## La2Co2AlSi (P4mm, tetragonal)
HISS results
conventional cell volume: 124.7 Å³
number of formula units Z: 1

## LaCaNi4In2 (P-6m2, hexagonal)
r2SCAN+rVV10+SOC results
conventional cell volume: 156.1 Å³
number of atoms in the cell: 8

## ordered GaTe0.5Se0.5 (R3m, rhombohedral)
PET-OMat-S+D3(BJ) (machine-learned potential) results
unit cell volume (hexagonal axes): 325.6 Å³
number of atoms in the cell: 12

## φ-AgIn2 (I4/mcm)
HSE12s results
unit cell volume: 273.2 Å³
number of formula units Z: 4